| Crystal | Symmetry | Theory | Result |
|---|---|---|---|
| ordered Cd0.75Hg0.25Te | Cm | Stillinger-Weber (force field) | cell volume (16 atoms) 542.6 Å³; volume per atom 33.91 Å³ |
| Ba3Ta4TcO15 | P4/mbm | r2SCAN | cell volume (Z = 2) 631.1 Å³; volume per atom 13.72 Å³ |
| C12H9BrN2O2S | P-1 | r2SCAN+rVV10 | cell volume (Z = 2) 575.6 Å³ |
| MgZnMo2O8 | P2 | HSE06 | cell volume 131.1 Å³; number of formula units Z 1; volume per atom 10.93 Å³ |
| TiTaW2 | P4mm | MACE-MPA-0 (machine-learned potential) | cell volume 67.03 Å³; number of atoms in the cell 4 |
| sodium tribromide | P-1 | r2SCAN | cell volume 267.3 Å³; number of atoms in the cell 8 |
| orthorhombic perovskite rubidium niobate | - | r2SCAN | cell volume 139.0 Å³; number of formula units Z 2; volume per atom 13.90 Å³ |
| BaMg2Ag3 | P4/mmm | HSE06 | cell volume 139.6 Å³; number of atoms in the cell 6 |